Within DFT (r2SCAN), Ti₅GeSb₂ (I4/mcm, #140) is found to have a percent change in lattice parameter a per 1% change in volume of 0.29 and a percent change in lattice parameter c per 1% change in volume of 0.41.